We ran r²SCAN on Cs₂BiCu₃F₁₂ (R3̄m, #166) and found that its magnetisation is 0.16 T and its spin polarisation at Fermi level is -100 %.

We ran r2SCAN+U on V3O5F3 (Cc) and found that its magnetisation is 0.19 T.